r2SCAN+rVV10 run on Au3KS2 (No. 164) finished: cell volume per atom = 25.4 Å^3/atom
r²SCAN run on Ga6Ca (No. 123) finished: volume-normalised absorption cross-section of a small spherical particle in water over 400–700 nm = 9.5 μm²/μm³, volume-normalised absorption cross-section of a small spherical particle in water over 700–1350 nm = 3.5 μm²/μm³
r²SCAN run on Ba2RhIn2 (C2/m) finished: In 5p orbital occupancy per atom = 2.4, In 5p-band center vs. E_F (occupied states) = -1.70 eV
r²SCAN run on ordered TaIrSn0.5Ge0.5 (No. 6) finished: energy above the convex hull = 17 meV per atom, cohesion energy = 6.86 eV atom⁻¹, density = 13.78 g cm⁻³, formation energy with SOC = -0.649 eV atom⁻¹